Computed values

We ran the study of adsorption in HSE06 (starting from r2SCAN's structures) on the (2 1 1) Nb3As surface (Pm-3n) and found that its E_ads(O) from HSE06 is -2.518 eV.